First-principles data

r2SCAN predicts that YMn₄P₂ (#136) has a cohesion energy of 4.15 eV atom⁻¹, a density of states at the Fermi level of 0.63 per eV per atom, a bare electronic specific heat coefficient γ of 10.29 mJ/(mol K²) and a mass per unit volume of 6.03 g/cm³. PBEsol+DMFT gives PdNb₂Se₆ (#12) (-1% (100) biaxial strain) a Sommerfeld constant of 4.725 mJ/(mol K²).